tetragonal K2BrCl (#129), 2:2 superlattice / r2SCAN / orientationally averaged electronic relative permittivity εr,∞: 2.347 / n_avg (long-wavelength limit, mean over directions): 1.532 / Δn (ne − no): -0.002
C6H10Br2HgN2S4 (P-1), at 1.5 GPa / r2SCAN+D3(BJ) / CBM effective mass: 2.15 m_e
orthorhombic silver bismuth tin sulfide (AgBiSnS4) (#74) / r2SCAN+rVV10 shifted to the HSE06 gap / refractive index extrapolated to infinite wavelength: 2.94 / high-frequency dielectric constant: 8.62 / real part of the complex refractive index at 589 nm: 3.32 / long-wavelength refractive-index anisotropy: 0.092 / refractive-index anisotropy at 589 nm: 0.145 / threshold energy for direct absorption of 1 per micrometer: 1.71 eV
orthorhombic intermetallic Sc2TaRh3 (#65) / r2SCAN / average Bader volume of Sc: 10.2 Å^3 / average Bader volume of Ta: 13.9 Å^3 / average Bader volume of Rh: 21.5 Å^3
monoclinic Hf6CN5 (#12), Ta at infinite dilution / r2SCAN / Ta solution enthalpy: -0.52 eV / solution energy of Ta at the solubility limit: 0.50 eV / Ta solute misfit volume ΔV: -2.1 Å^3
Sc4Se3S2 (C2/m) / r2SCAN / superconducting gap Δ: 0.041 meV / λL: 73 nm / coherence length ξ: 1600 nm / electronic specific heat coefficient γ including electron-phonon enhancement: 12 mJ/(K² mol of formula units) / total DOS at the Fermi level (both spins): 0.41 per eV per atom / plasma frequency: 3.2 eV
triclinic copper neptunium fluoride (CuNpF6) (#2) / r2SCAN+U / average Bader volume of Cu: 8.8 Å^3 / average Bader volume of Np: 16.8 Å^3 / average Bader volume of F: 15.5 Å^3
antiperovskite Mn3CuN, (110) facet, terminated by half a layer of Mn, with MnCuN beneath / r2SCAN / Mn magnetic moment (topmost sites, within atomic spheres): 3.80 μB
monoclinic barium copper chromium telluride (BaCuCrTe3) (#11) / r2SCAN+rVV10 shifted to the HSE06 gap / refractive index extrapolated to infinite wavelength: 3.29 / high-frequency dielectric constant: 10.8 / real part of the complex refractive index at 589 nm: 3.64 / long-wavelength refractive-index anisotropy: 0.396 / refractive-index anisotropy at 589 nm: 0.626 / threshold energy for direct absorption of 1 per micrometer: 0.78 eV
monoclinic indium gallium telluride (InGaTe3) (#9), (010) facet, film thickness 12.8 Å / HSE12s / calculated minimum direct band gap: 1.594 eV
Al-B-Ge-Ti-O glass (cation ratio Al:B:Ge:Ti = 57:22:16:5) / r2SCAN+rVV10 (remark: a learned potential made the glass) / ρ: 3.206 g cm⁻³ / elastic modulus (E): 114.792 GPa / avg. CN of cations: 4.316 / average bond length: 1.746 Å / formation energy: -2.789 eV/atom
tetragonal strontium nickel copper antimonide (Sr2Ni3CuSb4) (#115) / r2SCAN / partial DOS of Sr 4d states at EF per eV and Sr atom: 0.27 / partial DOS of Ni 3d states at EF per eV and Ni atom: 0.62 / partial DOS of Cu 3d states at EF per eV and Cu atom: 0.12 / partial DOS of Sb 5s states at EF per eV and Sb atom: 0.045 / partial DOS of Sb 5p states at EF per eV and Sb atom: 0.39
monoclinic Au2Al2STeSe2 (#5) / MS0 / CBM effective mass: 0.23 m_e
tetragonal indium gallium arsenide (In2GaAs3) (#119) / r2SCAN + SOC (remark: The undoped crystal's own electrons and holes change the coefficient by 10 μV/K or more up to 10¹⁹ per cm³ at 600 K and up to 10¹⁹ at 900 K, and the second set's often at heavier doping and lower temperature too. Those values, of which some even have their sign reversed, hang on the gap, and on giving electrons and holes the same relaxation time. r2SCAN usually makes a gap too narrow. HSE06 gives these bands a gap of 0.49 eV) / thermopower S (undoped, a direction, 600 K): -140 μV/K / thermopower S (undoped, a direction, 900 K): -104 μV/K / undoped c-axis Seebeck coefficient at 900 K: -104 μV/K
CuZn4 (I4/m) / r2SCAN / calculated bandgap: 0.0 eV
ferroelectric LiNbO3, under biaxial strain of +2% in the (0001) plane / MN15-L / calculated bandgap: 4.2 eV; vs observed: unstrained LiNbO3 (trigonal, R3c): band gap = 4.2 eV (single crystal)